We ran DFT (PBE) on RbKPdTe2 [Cmc21] and found that its V/N is 37.4 Å^3/atom.
When RuRh [P4/mmm] is calculated with DFT (PBEsol), the V/N is 13.4 Å^3/atom.